compound & space group & functional & shear modulus μ [GPa] & tensile modulus [GPa] \\
\hline
Y2TlPb3 & Amm2 & DFT (r2SCAN) & 28 & 72 \\
Sc3AlO & Pm-3m & r2SCAN+rVV10 & 72 & 178 \\
RuSn$_2$ & I4/mcm, no. 140 & DFT (r2SCAN) & 69 & 177 \\
Mn4B4H & Pmm2 & DFT (r2SCAN) & 168 & 402 \\